At the rigid-ion Morse (force field) level, hexagonal Gd2O3 [P-3m1] shows an energy relative to the C2/m phase of 66.16 meV per atom.